## rhombohedral MoVC2 [R3m, rhombohedral]
DFT (PBEsol) results
unit cell volume (hexagonal axes, Z = 3): 141.7 Å³

## rhombohedral Ni3TeO6 [R3, rhombohedral]
MACE-MPA-0 (machine-learned potential) results
unit cell volume (hexagonal axes): 322.2 Å³
number of formula units Z: 3

## cubic SrF2
PET-OMat (a learned potential that was trained on PBE), at its own relaxed structure and not DFT's results
unit cell volume (Z = 4): 201.8 Å³

## cubic TiVMnFe [F-43m, cubic]
DFT (r2SCAN) results
unit cell volume: 213.1 Å³
number of formula units Z: 4

## Ca3GeS4 [Pmm2]
DFT (LDA) results
unit cell volume (Z = 1): 170.8 Å³

## rhombohedral SrHgO2 [R-3m, rhombohedral]
r²SCAN+rVV10 results
unit cell volume (hexagonal axes, Z = 3): 238.2 Å³

## lithium niobate-type ZnGeO3
DFT (r2SCAN) results
unit cell volume (hexagonal axes): 285.9 Å³
number of formula units Z: 6

## orthorhombic CoSbTe [Pca21, orthorhombic]
DFT (r2SCAN) results
unit cell volume (Z = 4): 244.2 Å³

## orthorhombic HfZr2TiO8 [C222, orthorhombic]
PET-OMat-S (machine-learned potential) results
unit cell volume: 330.1 Å³
number of formula units Z: 2

## monoclinic Ca3Pt3Ge [C2/m, monoclinic]
DFT (r2SCAN) results
unit cell volume: 616.6 Å³
number of atoms in the cell: 28

## trigonal ZrSi7C8 [P3m1, trigonal]
DFT (r2SCAN) results
unit cell volume: 176.6 Å³
number of atoms in the cell: 16

## monoclinic V2AtBr5 [C2, monoclinic]
r²SCAN+U+rVV10 results
unit cell volume (Z = 2): 486.1 Å³
volume per atom: 30.38 Å³

## monoclinic Tl3La2BiS6 [C2/m, monoclinic]
r²SCAN+rVV10 results
unit cell volume (Z = 2): 674.9 Å³

## tetragonal CsO2 [I4/mmm, tetragonal]
rVV10 results
unit cell volume (Z = 2): 136.4 Å³

## Rb2KTa3O9 [P3m1]
DFT (r2SCAN) results
unit cell volume (15 atoms): 196.0 Å³

## orthorhombic CuTcO4 [Cmcm, orthorhombic]
r²SCAN+U results
unit cell volume: 321.6 Å³
number of formula units Z: 4